Calculated properties

Formula & Space group & System & measured & Method & Remark & Result \\
\hline
ZnGeO$_{3}$ & C2/c & - & - & r²SCAN & - & static ε$_{r}$ 10.6 \\
ScOsH$_{5}$ & Cmcm & Mössbauer signal from 189Os nuclei & - & r²SCAN & - & Os isomer shift relative to a ¹⁸⁹Ir source 0.36 mm/s \\
Ti$_{2}$Pt$_{2}$GaSb & I$\bar{4}$2d & hole-type charge carriers & - & r2SCAN with spin–orbit coupling & The undoped crystal's own electrons and holes change the coefficient by 10 μV/K or more up to 10¹⁸ per cm³ at 600 K and up to 10¹⁹ at 900 K, and the second set's often at heavier doping and lower temperature too. Those values hang on the gap, and on giving electrons and holes the same relaxation time. HSE06 gives these bands a gap of 1.34 eV & 900 K Seebeck coefficient when doped to 1e+18 carriers per cubic centimeter 9 uV/K; 900 K Seebeck coefficient when doped to 1e+19 carriers per cubic centimeter 424 uV/K; 900 K Seebeck coefficient when doped to 1e+20 carriers per cubic centimeter 359 uV/K; 900 K Seebeck coefficient when doped to 1e+21 carriers per cubic centimeter 169 uV/K \\
BaCa5Te6 & C2/m & - & - & r2SCAN+rVV10 and r2SCAN & - & position of the strongest infrared absorption band 152 cm^-1; highest infrared intensity among the vibrational modes 706 km/mol; summed IR intensity ΣI_IR 2980 km/mol; highest infrared-active longitudinal optical mode frequency 225 cm^-1 \\
kawazulite (Bi$_{2}$Te$_{2}$Se) & - & - & band gap 0.29 eV (maximum of Bi2Te3-Bi2Se3 solid solutions, near this composition), band gap 0.3 eV (n-type) & HSE06 & - & theoretical min. direct gap 0.72 eV; theoretical band gap including spin-orbit coupling 0.24 eV \\
Cu10Hg3Zn2Sn5S20 & C2 & (20-1) surface, ending in CuS (out of CuS2) over Sn, CuS2 and Hg & - & r²SCAN & - & E$_{vac}$ − E$_{F}$ 5.43 eV \\
Sr$_{5}$Si$_{2}$N$_{6}$ & C2/m & - & - & r²SCAN & - & elastic modulus c$_{46}$ -5.8 GPa \\
RhPt$_{3}$B$_{2}$ & Pm & - & - & r²SCAN & - & theoretical band gap including spin-orbit coupling 0.00 eV \\
Ag$_{3}$Au$_{4}$Sn & I4/mmm & - & - & r²SCAN & - & enthalpy of formation -0.04 eV per atom \\
BaMg$_{4}$Ge$_{2}$ & P4$_{2}$/mnm & - & - & r²SCAN & - & minimum magnesium–germanium bond distance d$_{min}$ 2.84 Å; minimum barium–germanium bond distance d$_{min}$ 3.48 Å \\
Y$_{3}$Ir$_{2}$Ge$_{4}$ & C2/m & - & - & r²SCAN & - & absorptive part of the interband relative permittivity at 0.5 eV 57; absorptive part of the interband relative permittivity at 0.75 eV 36; absorptive part of the interband relative permittivity at 1 eV 28; absorptive part of the interband relative permittivity at 1.25 eV 24; absorptive part of the interband relative permittivity at 1.5 eV 19; absorptive part of the interband relative permittivity at 2 eV 16 \\
MnTiTeO$_{6}$ & P$\bar{3}$1c & T/K = 300 & - & r2SCAN+U & - & frequency ω at which the normalized cumulative κ$_{L}$ of 100 nm grains reaches 50% 85 cm^-1; frequency ω at which the normalized cumulative κ$_{L}$ of 100 nm grains reaches 90% 258 cm^-1 \\
Ca4Zn2N2BiSb & I4/mmm & - & - & PET-OMAD-S (machine-learned potential) & - & cell volume per atom 19.6 A^3/atom \\
Mg$_{2}$AgGa$_{9}$ & P4/mmm & - & - & r²SCAN & - & ρ × λ (worst axis) 11.2 ×10⁻¹⁶ Ω m² \\
LaZnInS$_{3}$ & Pnma & - & - & r²SCAN & - & average phonon frequency of the La atoms 104 cm^-1; average phonon frequency of the Zn atoms 134 cm^-1; average phonon frequency of the In atoms 54 cm^-1; average phonon frequency of the S atoms 206 cm^-1 \\
Ca$_{2}$PdPtSn$_{4}$ & Amm2 & - & - & r²SCAN & - & ħω_p (intraband, unscreened) 4.74 eV; minimum unscreened plasma energy over polarizations 4.50 eV; lowest plasmon energy 13.30 eV; solar-weighted absorptance of an optically thick sample 44 %; light transmittance τ$_{v}$ of a 10 nm layer 25 %; hyperbolic bandwidth 0.00 eV \\
Ti$_{4}$SnC$_{2}$As & P$\bar{6}$m2 & - & - & r²SCAN & - & absorptive part of the interband relative permittivity at 0.5 eV 54; absorptive part of the interband relative permittivity at 0.75 eV 38; absorptive part of the interband relative permittivity at 1 eV 32; absorptive part of the interband relative permittivity at 1.25 eV 28; absorptive part of the interband relative permittivity at 1.5 eV 28; absorptive part of the interband relative permittivity at 2 eV 15 \\
La$_{2}$Cu$_{2}$O$_{2}$SeS & P4mm & - & - & r²SCAN & - & frequency of the most intense Raman mode 53 cm^-1; percentage of the total Raman spectral area in the strongest line 51; scattering efficiency of the strongest Raman-active phonon 2000 ×10⁻⁹ per cm per sr; total Raman scattering efficiency 3900 ×10⁻⁹ per cm per sr; average electronic permittivity ε$_{el}$ 6.89 \\
orthorhombic W$_{2}$C(010)/cubic BP(110) & - & - & - & r2SCAN+rVV10 & this method failed a lab check: work of separation & work of separation (WoS) 3.79 J/m^2 \\
NbMn$_{4}$Fe & F$\bar{4}$3m & - & - & r²SCAN & - & CIELAB lightness 83; CIELAB red-green coordinate a* -1; CIELAB yellow-blue coordinate b* 2; colour coordinate C* (CIELAB) 2 \\
SrIrAs$_{2}$ & Cmcm & - & - & r²SCAN & - & density of states at the Fermi energy 0.40 per eV per atom \\
PdTe2 & Pa-3 & - & - & r²SCAN & without LO-TO splitting & highest-frequency Γ mode without LO–TO splitting 148 cm^-1 \\
KH$_{2}$SI & Pmma & - & - & r²SCAN & - & band gap E$_{g}$ neglecting spin-orbit coupling (r2SCAN) 4.52 eV \\
MgHf3N4 & P63/mmc & - & - & r²SCAN & - & incompressibility 231 GPa \\